Simulation summary

Formula & Space group & Theory & Result \\
\hline
orthorhombic Cu1 In1 La2 S5 & Cmc2$_{1}$, No. 36 & r2SCAN & bulk over shear modulus 2.25; longitudinal sound speed 5.03 km/s; transverse sound speed 2.66 km/s; mean sound speed 2.97 km/s; Debye temperature 318 K; minimum lattice thermal conductivity 0.74 W/(m K) \\
PbCrTeO6 & C2 & r2SCAN & nearest neighbours (Cr–O) 1.84 Å; nearest neighbours (Te–O) 1.92 Å; nearest neighbours (Pb–O) 2.50 Å \\